Calculated properties

trigonal Al2 C1 (P-3)
functional: r2SCAN
mean atomic volume: 12.6 Å^3/atom